Simulation summary

DFT-HSE06 run on La4Ba3O9 (space group #146), carriers: electrons finished: least vertical distance from the electrons' band to the next, near its edge, in HSE06, up to 5 eV = 1.06 eV